We ran DFT (PBEsol) on gold tin germanide (Au6SnGe) [Pmm2] ((001)-plane biaxial strain: -2.4%, cell clamped out of plane) and found that its average nearest-neighbor distance is 2.846 Å, its distance from tin to the closest atom in its first coordination shell is 2.881 Å and its largest Sn–ligand distance in the first coordination shell is 2.902 Å.

We ran DFT (PBEsol) on zinc tin phosphide (ZnSnP2) [I-42d] (in the ZnSnAs2 lattice) and found that its average nearest-neighbor distance is 2.504 Å and its ⟨d⟩ from the P site to its 4 NNs is 2.537 Å.

When YZnPb intermetallic [F-43m] (in the YAuPb lattice) is calculated with DFT (PBEsol), the average nearest-neighbor distance is 2.917 Å and the ⟨d⟩ from the Zn site to its 8 NNs is 2.917 Å.

When CdPbSnSe3 [P3m1] (on the lattice of MgPbSnSe3) is calculated with DFT (PBEsol), the average nearest-neighbor distance is 2.895 Å and the ⟨d⟩ from the Cd site to its 6 NNs is 2.828 Å.

When AuCu3-type YIn3 ((001)-plane biaxial strain: +1%, cell clamped out of plane) is calculated with DFT (PBEsol), the average nearest-neighbor distance is 3.244 Å, the distance from yttrium to the closest atom in its first coordination shell is 3.244 Å and the largest Y–ligand distance in the first coordination shell is 3.261 Å.

We ran DFT (PBEsol) on Zn2SSe [P3m1] ((0001)-plane biaxial strain: -1.5%, cell clamped out of plane) and found that its average nearest-neighbor distance is 2.326 Å, its distance from selenium to the closest atom in its first coordination shell is 2.386 Å and its largest Se–ligand distance in the first coordination shell is 2.423 Å.

When Ga2TeSe [R3m] is calculated with PBE+D3(BJ), the average nearest-neighbor distance is 2.518 Å, the lattice parameter a is 3.941 Å, the cell parameter along the c axis is 24.33 Å and the ⟨d⟩ from the Ga site to its 4 NNs is 2.552 Å.

When a 2D sheet of 3R-GaSe (3-layer) is calculated with r2SCAN+D3(BJ), the average nearest-neighbor distance is 2.445 Å, the vertical distance between the top and bottom atoms is 20.90 Å and the average layer-to-layer distance is 8.074 Å.

We ran DFT (PBEsol) on zinc blende SiC (uniaxial [110] strain of -2.4%, laterally clamped) and found that its average nearest-neighbor distance is 1.863 Å, its distance from carbon to the closest atom in its first coordination shell is 1.863 Å and its largest C–ligand distance in the first coordination shell is 1.879 Å.

When lutetium yttrium oxide (LuYO3) [P3m1] (in the LaYO3 lattice) is calculated with DFT (PBEsol), the average nearest-neighbor distance is 2.318 Å and the ⟨d⟩ from the Lu site to its 7 NNs is 2.435 Å.

When aluminum nitride (AlN) ((0001)-plane biaxial strain: +4.5%, cell clamped out of plane) is calculated with DFT (PBEsol), the average nearest-neighbor distance is 1.937 Å, the distance from aluminum to the closest atom in its first coordination shell is 1.937 Å and the largest Al–ligand distance in the first coordination shell is 1.960 Å.

We ran DFT (PBEsol) on AlBN2 [R3m] (uniaxial [0001] strain of +1%, laterally clamped) and found that its average nearest-neighbor distance is 1.648 Å, its distance from aluminum to the closest atom in its first coordination shell is 1.810 Å and its largest Al–ligand distance in the first coordination shell is 1.897 Å.

We ran r2SCAN meta-GGA on the (100) surface of platinum palladium silicide (PtPdSi) [I-4m2] (8.1 Å thick) and found that its average nearest-neighbor distance is 2.421 Å, its height difference between the highest and lowest nuclei in the film is 6.050 Å and its closest atom–atom distance is 2.403 Å.

We ran DFT (PBE) on a 2D sheet of GeSb2SeTe3 (-1% uniaxial strain along the shortest lattice vector) and found that its average nearest-neighbor distance is 2.929 Å, its vertical distance between the top and bottom atoms is 11.10 Å, its distance from selenium to the closest atom in its first coordination shell is 2.674 Å, its largest Se–ligand distance in the first coordination shell is 2.700 Å and its in-plane transverse strain is 0.288 %.

We ran DFT (PBE) on the (100) surface of aluminum gallium arsenide (AlGaAs2) [P-4m2] (6.1 Å thick) and found that its average nearest-neighbor distance is 2.478 Å, its height difference between the highest and lowest nuclei in the film is 4.553 Å and its closest atom–atom distance is 2.453 Å.

When CaScSiH [P3m1] (in the CaAlSiH lattice) is calculated with DFT (PBEsol), the average nearest-neighbor distance is 2.256 Å and the mean first-shell distance at the Sc site is 2.100 Å.